monoclinic In₃AlGaP₂As₃ [Pm]; HSE06; excess enthalpy over a mechanical mixture of R3m In₃Ga₂P₂As₃ and R3m In₃Al₂P₂As₃: 0.642 meV/atom